Calculated properties

Crystal & Symmetry & Case & Method & Remark & Result \\
\hline
Mo2SnTi & Ama2, orthorhombic & - & r²SCAN & - & volume 16.7 Å³ per atom \\
InLa2NSc & P4/mmm, tetragonal & - & PET-OMat-S (machine-learned potential) & - & lowest optical phonon at the zone centre (negative if imaginary) 71.50 cm⁻¹ \\
amorphous HfTiO4 & - & - & r2SCAN+rVV10 & a learned potential made the glass & harmonic heat capacity (500 K) 0.455 J/(g K); harmonic heat capacity (600 K) 0.472 J/(g K) \\
K2SmTbO4 & P2/m & - & r²SCAN & - & electron density of states mass 0.99 m_e; effective density of conduction states at 300 K 2.5e+19 per cm³; distance to the next conduction band 0.04 eV; hole mass 2.3 m_e; hole density of states mass 4.3 m_e; effective density of valence states at 300 K 2.3e+20 per cm³ \\
ScAgC & I4mm & - & r²SCAN & - & formation energy -0.31 eV per atom \\
Br2CdO2Sn2 & C2/m, monoclinic & - & HSE06 & - & theoretical band gap 2.77 eV \\
Zn4(P2S6)3 & C2/m & - & HSE06 & - & theoretical layer band gap 2.82 eV \\
Au2BaSi2 & I4/mmm, tetragonal & - & r²SCAN & - & unscreened plasma energy of free electrons 5.56 eV; least unscreened plasma energy over polarisations 5.29 eV; lowest plasmon 12.82 eV; sunlight absorbed by an opaque piece 43 %; daylight through a 10 nm film 29 %; width of hyperbolic range 0.00 eV \\
LiPb2InBr6 & R3 & - & r2SCAN+rVV10 & - & electrons per atom (filled shells, Pb 6s) 2.0; band centre from the valence band top (filled shells, Pb 6s) -7.18 eV; electrons per atom (filled shells, Pb 6p) 1.4; electrons per atom (filled shells, In 5s) 1.9; band centre from the valence band top (filled shells, In 5s) -2.27 eV; electrons per atom (filled shells, In 5p) 0.8 \\
AgCuZn5 & P4/mmm, tetragonal & - & r²SCAN & metallic, and in good metals electrons carry most of the heat & bulk over shear modulus 2.68; longitudinal sound speed 4.31 km/s; transverse sound speed 2.15 km/s; mean sound speed 2.41 km/s; Debye temperature 291 K; minimum lattice thermal conductivity 0.79 W/(m K) \\
Pd2S3Sn & P-3m1, trigonal & - & HSE06 & - & sizes of the largest moments within atomic spheres (Pd) 0.87 μB \\
beta-CSi & - & Ge on the Si site & HSE06 & - & net spin moment (charge 0) 0 μB \\
BaCaSi & P4/nmm & - & r²SCAN & - & mean Bader charge (Ba) 1.16 e; mean Bader charge (Ca) 1.29 e; mean Bader charge (Si) -2.44 e \\
SrAl4O7 & Pmn21 & - & r²SCAN & signs depend on the cell's orientation & second-harmonic coefficient (d33) -0.60 pm/V; second-harmonic coefficient (d32) 0.26 pm/V; second-harmonic coefficient (d31) -0.19 pm/V \\
As2CaCu6 & P4/mmm, tetragonal & - & r²SCAN & - & unscreened plasma energy of free electrons 5.29 eV; least unscreened plasma energy over polarisations 5.24 eV; lowest plasmon 14.86 eV; plasmonic quality −ε1/ε2 at 633 nm 0.35; sunlight absorbed by an opaque piece 41 %; daylight through a 10 nm film 38 % \\
beta-N4Si3 & - & defect pair of C on the N site and O in an interstitial position & HSE06 & the host may rearrange around C_N–O_i(-3) & transition level above valence band (-1/-3) 4.13 eV; transition level below conduction band (-1/-3) 1.64 eV \\
HfRhSi2 & Pnma & - & r²SCAN & - & unscreened plasma energy of free electrons 2.86 eV; least unscreened plasma energy over polarisations 1.79 eV; lowest plasmon 20.51 eV; sunlight absorbed by an opaque piece 50 %; daylight through a 10 nm film 17 %; width of hyperbolic range 0.00 eV \\
wurtz-stannite Cu2FeS4Si & - & - & r²SCAN & - & distance to the next valence band of its spin 0.00 eV \\
Hg2O4S & P2/c, monoclinic & - & r2SCAN+rVV10 & - & net magnetic moment 0.00 μB per atom \\
YSbS3 & P21/m & - & HSE06 & - & theoretical least direct gap 1.53 eV; theoretical band gap with spin-orbit coupling 1.36 eV; theoretical least direct gap with spin-orbit coupling 1.48 eV \\
In4PtRuSr2 & Amm2, orthorhombic & - & r²SCAN & - & states at the Fermi level 0.56 per eV per atom \\
Ag2Se3Si & P2_1/c, monoclinic & - & HSE06 & - & lowest optical phonon at the zone centre (negative if imaginary) 23.91 cm⁻¹ \\
Al5Y2Zn12 & R-3m, rhombohedral & - & r²SCAN & - & interband ε2 (3 eV) 20; interband ε2 (5 eV) 4.5 \\
cinnabar HgTe & P3121 & - & the study of doping limits (r2SCAN+rVV10, against HSE06's band edges) & - & p-type doping limit above the valence-band top -0.16 eV \\
Ag2BaGaGe & P4/nmm, tetragonal & - & LDA & doubtful & density of states within about 0.2 eV of the Fermi level 0.471 states/eV per atom \\
GeNbRh & F-43m, cubic & temp. 300 K & r²SCAN & - & median free path (heat carriers) 70 nm; median speed (heat carriers) 2.8 km/s; median lifetime (heat carriers) 19 ps \\
Cl2FNp & Cm, monoclinic & - & r2SCAN+rVV10 shifted to the HSE06 gap & - & refractive index at long wavelengths 1.81; electronic permittivity 3.29; refractive index at 589 nm 1.84; birefringence at long wavelengths 0.051; birefringence at 589 nm 0.056; Abbe number 33 \\
CoNiSr & Imma, orthorhombic & - & r²SCAN & - & absorption of a small sphere in water (400 to 700 nm) 20 μm²/μm³; absorption of a small sphere in water (700 to 1350 nm) 5.0 μm²/μm³ \\
In2PbTe4Th & P2/m, monoclinic & - & r2SCAN+rVV10 & - & formation energy -0.72 eV per atom \\
Pt2TaZn2 & Cmmm, orthorhombic & - & r²SCAN & - & permittivity at 633 nm (ε1) -0.14; permittivity at 633 nm (ε2) 24 \\
H20N8O12P4 & P-1, triclinic & - & r2SCAN+rVV10 & - & hole mass (at 18° from [01−1]) 5.6 m_e; hole mass (at 13° from the normal to the bc plane) 11 m_e \\
Co2HfPd & P4/mmm, tetragonal & - & r²SCAN & - & interband ε2 (0.5 eV) 19; interband ε2 (0.75 eV) 17; interband ε2 (1 eV) 15; interband ε2 (1.25 eV) 19; interband ε2 (1.5 eV) 17; interband ε2 (2 eV) 30 \\